Calculations on C$_{16}$H$_{4}$Cl$_{4}$N$_{4}$ (P$\bar{1}$) with rVV10 yield a conventional cell volume of 347.1 Å³, a number of atoms in the cell of 28 and a volume per atom of 12.40 Å³.

Calculations on GeMoO$_{4}$ (I4$_{1}$md) with DFT-r2SCAN yield a conventional cell volume of 249.4 Å³, a number of formula units Z of 4 and a volume per atom of 10.39 Å³.